Calculated properties

| compound | space group | theory | result |
|---|---|---|---|
| TlHClF | Ima2 | HSE06+D3 | computed Eg (direct) 3.89 eV; ρ 5.07 g cm⁻³; formation energy ΔEcp relative to the most competing phases 35 meV/atom |
| ZnAlPSe | R3m | HSE06 | computed Eg (direct) 3.17 eV; computed Eg (with SOC) 2.81 eV |
| KH3Se2O8 | P21/c | HSE06 | computed Eg (direct) 5.84 eV; computed Eg (with SOC) 5.83 eV |
| SrPo | Fm-3m | HSE06 | computed Eg (direct) 2.40 eV |
| K3CdBr5 | I4/mcm | HSE06 | computed Eg (direct) 4.06 eV; computed Eg (with SOC) 3.92 eV |
| PtHI | Ama2 | HSE06 | computed Eg (direct) 2.33 eV; computed Eg (with SOC) 1.72 eV; computed smallest same-k valence-to-conduction gap with SOC 2.05 eV |
| K2VCl4F2 | C2/m | HSE06 | computed Eg (direct) 3.02 eV |
| Ba2SiS4 | Pnma | HSE06 | computed Eg (direct) 4.10 eV; computed Eg (with SOC) 4.08 eV |